r2SCAN meta-GGA run on B2 LaMg (space group #221) finished: unit-cell volume = 62.97 Å³, number of formula units Z = 1
r2SCAN meta-GGA run on Au1 Ga3 Sr1 (space group #63) finished: unit cell volume = 420.8 Å³, number of atoms in the cell = 20
PET-MAD-S 1.6 (machine-learned potential) run on L12 Pt₃In finished: volume of the unit cell = 64.76 Å³, number of atoms in the cell = 4
HSE06 hybrid DFT run on C41 Si39 (space group #8) finished: volume of the unit cell = 1624 Å³, number of formula units Z = 2
PET-OMAD-S (machine-learned potential) run on Ta2Nb2VN5 (space group Imm2) finished: cell volume V = 203.1 Å³, number of formula units Z = 2, volume per atom = 10.16 Å³
r2SCAN meta-GGA run on P2 Sr2 Ta1 (space group #62) finished: conventional cell volume (60 atoms) = 1574 Å³
GGA-PBEsol run on ε-Cu₃Sn (space group #59) finished: cell volume V (8 atoms) = 110.8 Å³, volume per atom = 13.86 Å³
PET-OMAD-S (machine-learned potential) run on BaAgBi (space group P63/mmc) finished: unit cell volume = 192.5 Å³, number of atoms in the cell = 6